First-principles data

| Crystal | Space group | Case | Method | Remark | Result |
|---|---|---|---|---|---|
| MnAlSi | I4mm | N on Si's site | r2SCAN with HSE06 band edges | further charges may be stable | zero phonon line (electron capture at charge +1) 1.05 eV; relaxation energy (electron capture at charge +1) 0.09 eV; emission peak if radiative (electron capture at charge +1) 0.95 eV; emission width at 300 K (electron capture at charge +1) 0.16 eV |
| NiPd<sub>5</sub>Au<sub>6</sub> | #71 | - | r2SCAN | - | mean Bader basin volume (Ni) 11.4 Å³; mean Bader basin volume (Pd) 15.2 Å³; mean Bader basin volume (Au) 17.3 Å³ |